First-principles data

Formula  Space group  System  Method  Calculated minimum direct band gap [eV]  Harmonic mean of the directional hole effective masses [m₀]  experiment
cinnabar (HgS)  P3221  at 1 GPa  HSE06+D3  2.351  1.042  HgS (P3121) at ambient pressure: band gap 2.0 eV (red form)